When the GaAs (100)/PtCoO<sub>2</sub> interface is calculated with DFT (r2SCAN), the specific interfacial energy is -1.91 J/m^2.